When Ta3Nb2W (P21/m, no. 11) is calculated with r2SCAN, the zz component of the W electric-field-gradient tensor in its principal axis system is 3.41 ×10²¹ V/m² and the electric field gradient asymmetry η at the tungsten nucleus is 0.62. We ran r2SCAN on CaYGaGe (Amm2, no. 38) and found that its zz component of the Ga electric-field-gradient tensor in its principal axis system is 5.96 ×10²¹ V/m², its electric field gradient asymmetry η at the gallium nucleus is 0.71, its magnitude of C_Q(Ga) is 24.7 MHz, its highest Ga NQR frequency is 13.3 MHz, its zz component of the Ge electric-field-gradient tensor in its principal axis system is -5.52 ×10²¹ V/m² and its electric field gradient asymmetry η at the germanium nucleus is 0.12. We ran r2SCAN on CaRuF5 (C2/c, no. 15) and found that its zz component of the Ca electric-field-gradient tensor in its principal axis system is -1.98 ×10²¹ V/m², its electric field gradient asymmetry η at the calcium nucleus is 0.13, its magnitude of C_Q(Ca) is 1.95 MHz, its highest Ca NQR frequency is 0.417 MHz, its zz component of the Ru electric-field-gradient tensor in its principal axis system is -18.1 ×10²¹ V/m² and its electric field gradient asymmetry η at the ruthenium nucleus is 0.61. When CoS2 (Pa-3, no. 205) is calculated with r2SCAN, the zz component of the Co electric-field-gradient tensor in its principal axis system is -1.85 ×10²¹ V/m², the electric field gradient asymmetry η at the cobalt nucleus is 0.00, the magnitude of C_Q(Co) is 18.8 MHz, the highest Co NQR frequency is 4.02 MHz, the zz component of the S electric-field-gradient tensor in its principal axis system is 17.2 ×10²¹ V/m² and the electric field gradient asymmetry η at the sulfur nucleus is 0.00.